tetragonal NiCu₆Zn (space group P4/mmm) / r2SCAN meta-GGA / ρ 9.13 g cm⁻³ / decomposition energy (negative if stable) 12 meV/atom / atomisation energy per atom 3.74 eV/atom / DOS at EF 0.28 per eV per atom
tetragonal WCo₂Ag (space group P4/mmm), on the lattice of TaCo2Ag / GGA-PBEsol / density of states within about 0.2 eV of the Fermi energy 1.341 states/eV per atom / average band velocity magnitude at EF 2.108 10⁵ m/s / largest atomic spin magnetic moment 0.000 μ_B